DFT results

At the DFT-r2SCAN level, Ag1 B1 Se2 [C2/c] shows a modulus of hydrostatic compression of 42.5 GPa.
At the DFT-r2SCAN level, Ba2 Lu1 Nb1 O6 [Fm-3m] shows a modulus of hydrostatic compression of 154 GPa.